- Pt5GaAs (P4/mmm), Ge substituting for As, 1 in 4: LDA (VWN) average DOS within approximately ±0.4 eV of the Fermi level 0.291 states/eV per atom
- C4H11NO2 (P21/c): r2SCAN+D3(BJ) calculated VBM–CBM gap 5.8 eV
- amorphous Al54Ba25Si16Zr5 oxide: r2SCAN+rVV10 (remark: a learned potential made the glass) specific heat capacity in the harmonic approximation at 500 K 0.642 J g⁻¹ K⁻¹, specific heat capacity in the harmonic approximation at 600 K 0.672 J g⁻¹ K⁻¹
- Fm-3m SrF2(110) on P63/mmc MoSe2(0001): r2SCAN+rVV10 with HSE06 band edges valence-band edge of SrF2 above that of MoSe2 -3.30 eV, conduction-band edge of SrF2 above that of MoSe2 4.37 eV
- S3SbY (P21/m, #11): HSE06 hybrid DFT calculated VBM–CBM gap 1.4 eV
- Cu2Pt3Sc2 (C2/m, #12): r2SCAN meta-GGA electric field gradient Vzz at Sc 2.67 ×10²¹ V/m², scandium electric field gradient (EFG) asymmetry parameter 0.06, Sc quadrupolar coupling constant CQ (absolute value) 14.2 MHz, highest pure quadrupole resonance frequency of scandium 3.04 MHz, electric field gradient Vzz at Cu 3.00 ×10²¹ V/m², copper electric field gradient (EFG) asymmetry parameter 0.97
- B6Ni20Zr3 (Fm-3m, #225): r2SCAN meta-GGA ε2 at 633 nm 23
- Pd2Pt3Zn2 (C2/m, #12): r2SCAN meta-GGA reflectivity for light of wavelength 450 nm 58 %, reflectivity for light of wavelength 550 nm 64 %, reflectivity for light of wavelength 633 nm 68 %, reflectivity for light of wavelength 650 nm 69 %